Simulation summary

According to DFT (r2SCAN), Al2Cu2NbTa (Amm2, No. 38) has a ρλ along the worst axis of 36.6 ×10⁻¹⁶ Ω m².

At the DFT (r2SCAN) level, La<sub>2</sub>CuZn<sub>5</sub> (Cmcm) shows a ρλ along the worst axis of 27.0 ×10⁻¹⁶ Ω m².